Task: estimate the r²SCAN+rVV10 result for RbNdIn2I6 in R3.
Answer: E(VB) − E(VB−1) 0.78 eV

Q: What does r2SCAN meta-GGA give for Ba8Ag2In in C2/m?
A: The atomic volume is 46.6 A^3/atom.

Q: What does r²SCAN+D3(BJ) give for GaAl4BAs6 in P3m1 (remark: doubtful: it includes the strain energy of another functional's geometry)?
A: The formation energy per atom is -0.38 eV/atom.

Q: What does r²SCAN with HSE06 band edges give for v_Si in β-moly disilicide (in the growth that favours it most) (remark: further charges may be stable)?
A: The defect formation energy ΔHD,q (q = -4, EF = EV) is 0.62 eV.

Task: estimate the r²SCAN+rVV10 with dielectric-dependent hybrid r²SCAN band edges result for F-43m InP (100)/I-42d MgSiAs2 (001), fit 2 (remark: not checked against measurements).
Answer: VBO (InP − MgSiAs2) -0.05 eV and CBO (InP − MgSiAs2) -0.49 eV

Task: estimate the r²SCAN+rVV10 result for non-crystalline ZrHfTaOx (Zr:Hf:Ta = 49:28:23) (remark: a learned potential made the glass).
Answer: 300 K min. thermal conductivity (Cahill-Pohl) 0.98 W/m·K, high-temperature k_min from the Cahill model 1.1 W/m·K, longitudinal sound velocity 5.16 km s⁻¹ and shear sound velocity 2.70 km s⁻¹

Task: estimate the r²SCAN+rVV10 result for non-crystalline B–C–N (29 at.% B, 65 at.% C and 6 at.% N, mass density 2.743 g cm⁻³) (remark: a learned potential made the glass).
Answer: 300 K min. thermal conductivity (Cahill-Pohl) 1.9 W/m·K, high-temperature k_min from the Cahill model 4.5 W/m·K, longitudinal sound velocity 13.7 km s⁻¹ and shear sound velocity 7.99 km s⁻¹

Q: What does DFT (PBEsol) give for CoAgAl2 in Fm-3m (at 5 GPa)?
A: The N(E) within ~0.2 eV of EF is 0.548 states/eV per atom and the average Fermi velocity is 5.438 10⁵ m/s.